Computed values

Q: What does DFT-r2SCAN give for the (0001) face of rhombohedral Zr2AgB3 in R3m?
A: The E_vac − EF is 3.4 eV.